TaON in #198 by r2SCAN => net spin moment 0.00 μB per atom
Sb₂O₃ in #45 by r²SCAN+rVV10 => net spin moment 0.00 μB per atom
ZrNbTlC in P63mc by r2SCAN => net spin moment 0.00 μB per atom
U₅ON₃ in #156 by r2SCAN => net spin moment 0.29 μB per atom
Li₁₁Si₆As₅Te₂₂ in #5 by r²SCAN+rVV10 => net spin moment 0.00 μB per atom
TiMo in #227 by PBE => net spin moment 0.00 μB per atom
PtSnTe in #29 by r²SCAN+rVV10 => net spin moment 0.00 μB per atom
ScPt2Al in Fm-3m by r2SCAN => net spin moment 0.00 μB per atom
ThSnCl₆ in #174 by r²SCAN+rVV10 => net spin moment 0.00 μB per atom
ScPtSi in I41md by r2SCAN => net spin moment 0.00 μB per atom
palmierite-type Ba₃Nb₂O₈ in #166 by PBE => net spin moment 0.00 μB per atom
Rb₄MnNi₂O₆ in #12 by r2SCAN => net spin moment 0.39 μB per atom
1T-SiTe₂ in #164 by r²SCAN+rVV10 => net spin moment 0.00 μB per atom
Cs₅LaTe₈ in #82 by r²SCAN+rVV10 => net spin moment 0.00 μB per atom
SrPbSn in #63 by r²SCAN+rVV10 => net spin moment 0.00 μB per atom
CoOs3As8 in P2/m by r2SCAN => net spin moment 0.00 μB per atom
Cd(CN)₂ in #215 by r2SCAN => net spin moment 0.00 μB per atom
RbLiO in #64 by r²SCAN+U => net spin moment 0.00 μB per atom
ZrCu in #129 by r2SCAN => net spin moment 0.00 μB per atom
NaFeO₃ in #221 by r²SCAN+U => net spin moment 0.87 μB per atom
SbF3 in P42/mnm by r²SCAN+D4 => net spin moment 0.00 μB per atom
Sc7IrCl12 in R-3 by r²SCAN+rVV10 => net spin moment 0.00 μB per atom
Li9Pd2 in C2/m by r2SCAN => net spin moment 0.00 μB per atom
Mg6SbPN2 in I4/mmm by r2SCAN => net spin moment 0.00 μB per atom